First-principles data

Calculations on SrLaI5 (space group P21/m) with r²SCAN+rVV10 yield a field gradient Vzz (Sr) of -1.87 ×10²¹ V/m², a field gradient's asymmetry (Sr) of 0.83, a quadrupole coupling size (Sr) of 13.8 MHz, a highest NQR line (Sr) of 2.17 MHz, a field gradient Vzz (La) of -4.96 ×10²¹ V/m² and a field gradient's asymmetry (La) of 0.69.

With r²SCAN+rVV10, we obtain for trigonal K₂AgRhCl₆ (space group P3̄m1) a field gradient Vzz (Rh) of 1.65 ×10²¹ V/m², a field gradient's asymmetry (Rh) of 0.00, a field gradient Vzz (Cl) of 16.4 ×10²¹ V/m², a field gradient's asymmetry (Cl) of 0.29, a quadrupole coupling size (Cl) of 32.3 MHz and a highest NQR line (Cl) of 16.4 MHz.

Calculations on Sr3CaGa2 (space group Immm) with r²SCAN yield a field gradient Vzz (Ga) of 5.15 ×10²¹ V/m², a quadrupole coupling size (Ga) of 21.3 MHz and a highest NQR line (Ga) of 11.0 MHz.

Calculations on Na3Sc2(BO3)3 (space group R-3c) with r²SCAN yield a field gradient Vzz (Na) of -1.50 ×10²¹ V/m², a field gradient's asymmetry (Na) of 0.83, a quadrupole coupling size (Na) of 3.78 MHz, a highest NQR line (Na) of 2.10 MHz, a field gradient Vzz (Sc) of 1.23 ×10²¹ V/m² and a field gradient's asymmetry (Sc) of 0.00.